Simulation summary

## Bi2AgRbBr8 [P-1]
r²SCAN+rVV10 results
energy above the hull (EAH): 59 meV/atom
atomisation energy per atom: 2.65 eV atom⁻¹
mass density: 5.00 g/cm^3
E_form (SOC): -0.846 eV atom⁻¹